Simulation summary

hafnium nitride iodide in P4/nmm, no. 129 by MS-B86bl (remark: doubtful: it includes the strain energy of another functional's geometry) -> enthalpy of formation -1.26 eV/atom
Sb2OSe2 in P4/nmm, no. 129 by HSE06+D3 -> enthalpy of formation -0.53 eV/atom
Pd3AuBi2Sb6 in R-3, no. 148 by r2SCAN -> enthalpy of formation -0.23 eV/atom
Li2MgI4 in P-1, no. 2 by HSE06 -> enthalpy of formation -1.31 eV/atom
tetragonal rubidium dihydrogen phosphate by rev-vdW-DF2 -> enthalpy of formation -1.89 eV/atom; vs expt.: formation enthalpy -1562.9 kJ/mol (298 K)
RbKAu2C4 in P-4m2, no. 115 by TPSS -> enthalpy of formation 0.13 eV/atom
MgCd4TeS4 in Imm2, no. 44 by PBEsol -> enthalpy of formation -0.70 eV/atom
Zr2PdPt5 in Pbam by r2SCAN -> enthalpy of formation -1.07 eV/atom
palladium silicide in I4/mmm, no. 139 by r2SCAN -> enthalpy of formation -0.62 eV/atom; vs expt.: Pd2Si (P-62m): formation enthalpy -240 kJ/mol (298 K)
SrPb2Te2Se in Immm, no. 71 by LDA (remark: doubtful: it includes the strain energy of another functional's geometry) -> enthalpy of formation -0.85 eV/atom
CsGaCdCl6 in P312 by PET-OMAD-S (machine-learned potential) -> enthalpy of formation -1.35 eV/atom
yttrium dititanate in P21, no. 4 by r2SCAN -> enthalpy of formation -3.65 eV/atom; vs expt.: Y2Ti2O7 (Fd-3m): formation enthalpy -3.65 eV/atom (298 K)
Na3YPu2S6 in C2/m, no. 12 by r2SCAN -> enthalpy of formation -2.01 eV/atom
NiIrZn2 in P4/mmm, no. 123 by r2SCAN -> enthalpy of formation -0.26 eV/atom
Sc3CrO6 in R-3, no. 148 by MS2 -> enthalpy of formation -3.37 eV/atom
YAg3Pd3O8 in R-3m, no. 166 by r2SCAN+rVV10 -> enthalpy of formation -0.97 eV/atom